At the OFR2 level, BiTe (bismuth monotelluride) (space group Fm-3m, No. 225) shows a unit-cell volume of 262.0 Å³ and a number of formula units Z of 4. According to r²SCAN+rVV10, Ag2Sc2NpSe6 (space group C2/m) has a unit-cell volume of 535.9 Å³ and a number of formula units Z of 2. At the r²SCAN+D4 level, SbS3F5 (space group C2, No. 5) shows a unit-cell volume of 349.4 Å³, a number of formula units Z of 2 and a volume per atom of 19.41 Å³. At the r²SCAN+rVV10 level, Ba3Cd2O3Se2 (space group R3m) shows a unit-cell volume (hexagonal axes, Z = 3) of 727.5 Å³. At the GGA-PBEsol level, V3MoO6 (space group R3) shows a unit-cell volume (hexagonal axes, Z = 3) of 290.2 Å³ and a volume per atom of 9.675 Å³. According to GGA-PBEsol, magnesium zinc titanium oxide (MgZnTiO4) (space group Cm, No. 8) has a unit-cell volume (14 atoms) of 163.1 Å³ and a volume per atom of 11.65 Å³. At the r²SCAN level, half-Heusler yttrium palladium bismuthide (space group F-43m, No. 216) shows a unit-cell volume of 299.0 Å³, a number of formula units Z of 4 and a volume per atom of 24.92 Å³. At the r²SCAN level, CaH4P2O8 (monocalcium phosphate) (space group P-1, No. 2) shows a unit-cell volume of 325.2 Å³ and a number of formula units Z of 2. At the PET-OMAD-S (machine-learned potential) level, MgZnSe2 (space group P3m1) shows a unit-cell volume (4 atoms) of 96.97 Å³. According to PET-MAD-S 1.6 (machine-learned potential), strontium lead sulfide (Sr4PbS5) (space group I4/m, No. 87) has a unit-cell volume (Z = 2) of 549.0 Å³ and a volume per atom of 27.45 Å³. According to r²SCAN, TiSnB2O3N2 (space group P312, No. 149) has a unit-cell volume (18 atoms) of 268.0 Å³. According to r²SCAN, Li3Cr3Te4I4 (space group R3m, No. 160) has a unit-cell volume (hexagonal axes, Z = 3) of 1223 Å³. According to GGA-PBEsol, A15 V3Pt has a unit-cell volume of 108.2 Å³ and a number of formula units Z of 2. According to rVV10, CCl3F3Si (space group C2/m, No. 12) has a unit-cell volume (32 atoms) of 645.1 Å³. At the PET-OMat-S (machine-learned potential) level, intermetallic Y3Pt4 (space group R-3, No. 148) shows a unit-cell volume (hexagonal axes) of 872.3 Å³ and a number of atoms in the cell of 42. At the r²SCAN+rVV10 level, intermetallic Nb2Co3Al (space group P63/mmc, No. 194) shows a unit-cell volume (12 atoms) of 155.0 Å³ and a volume per atom of 12.92 Å³. At the MACE-MPA-0 (machine-learned potential) level, hafnium zinc nitride (Hf3ZnN) (space group Pm-3m, No. 221) shows a unit-cell volume (5 atoms) of 83.19 Å³ and a volume per atom of 16.64 Å³. According to MACE-MPA-0 (machine-learned potential), Sr10TeSSe8 (space group Cmmm) has a unit-cell volume (40 atoms) of 1264 Å³. At the PET-OMat-S (machine-learned potential) level, intermetallic NiCuAl3 (space group P3m1, No. 156) shows a unit-cell volume of 71.24 Å³, a number of formula units Z of 1 and a volume per atom of 14.25 Å³. At the HSE06 level, La2SbS5 (space group Pbam, No. 55) shows a unit-cell volume of 729.9 Å³ and a number of formula units Z of 4. According to LDA, SnWS2Se2 (space group P-6m2, No. 187) has a unit-cell volume (6 atoms) of 120.8 Å³. According to MACE-MPA-0 (machine-learned potential), InGaNSb (space group Pmm2, No. 25) (remark: doubtful: it relaxed to a cell whose proportions differ from the given one's by over 8%) has a unit-cell volume (Z = 1) of 86.01 Å³. At the SevenNet-0 (machine-learned potential) level, scandium ruthenium gallium germanide (Sc3RuGa3Ge2) (space group P-62m, No. 189) shows a unit-cell volume of 155.8 Å³ and a number of formula units Z of 1. According to HSE06, CdSbS2Cl (space group Pnma, No. 62) has a unit-cell volume (20 atoms) of 483.0 Å³. According to GGA-PBE, aluminum gallium arsenide (Al3GaAs4) (space group P-43m, No. 215) has a unit-cell volume of 188.9 Å³ and a number of formula units Z of 1. According to GGA-PBE, body-centered tetragonal indium has a unit-cell volume of 54.86 Å³ and a number of atoms in the cell of 2. According to r²SCAN, InAl7N2P6 (space group Pmm2) has a unit-cell volume of 289.2 Å³ and a number of formula units Z of 1. At the GGA-PBEsol level, tungsten titanium molybdenum carbide (WTi2Mo2C5) (space group R3m, No. 160) shows a unit-cell volume (hexagonal axes, Z = 3) of 302.1 Å³. At the r²SCAN level, NaPt3O6 (space group Cmmm) shows a unit-cell volume (20 atoms) of 231.2 Å³. According to PET-MAD-S 1.6 (machine-learned potential), tantalum niobium carbide (TaNbC2) (space group Imma, No. 74) has a unit-cell volume of 358.7 Å³ and a number of formula units Z of 8. According to r²SCAN+rVV10, Cu2Hg2SiSe5 (space group C2, No. 5) has a unit-cell volume of 936.8 Å³ and a number of atoms in the cell of 40. According to r²SCAN, intermetallic Y2ScPt4Ga3 (space group P-4m2, No. 115) has a unit-cell volume of 188.8 Å³ and a number of atoms in the cell of 10.